First-principles data

compound  symmetry  method  lowest optical phonon at the zone centre (negative if imaginary) [cm⁻¹]
CuAgZnIn  F-43m  DFT-HSE06  93.81
MgPdTe  F-43m  rVV10  100.9
Al3GaN4  P3m1  DFT-r2SCAN  138.7
Cr3MnGa2  P4mm  MACE-MPA-0 (machine-learned potential)  111.8